First-principles data

We ran HSE06 on Cd3Ga3V (space group R-3m, #166) and found that its DOS within ~0.4 eV of E_F is 0.318 states/eV per atom and its ω_max(Γ) of the simulation cell is 249.6 1/cm. We ran LDA on IrPdPtAgO6 (space group R3) and found that its DOS within ~0.4 eV of E_F is 0.635 states/eV per atom.